Calculated properties

According to DFT (r2SCAN), BaPd2Zn2 (space group Fddd) has an absolute value of the nuclear quadrupole coupling constant of palladium of 146 MHz, a highest pure quadrupole resonance frequency of palladium of 38.7 MHz, a zinc electric field gradient (Vzz) of -8.68 ×10²¹ V/m², a η of the EFG at Zn of 0.60, an absolute value of the nuclear quadrupole coupling constant of zinc of 25.6 MHz and a highest pure quadrupole resonance frequency of zinc of 7.23 MHz.
According to DFT (r2SCAN), the amorphous ZrO₂–Fe₃Cd interface (remark: a learned potential made the glass) has a work function Φ of the detached electrode of 3.96 eV and an unrelaxed work of separation of 0.654 J/m².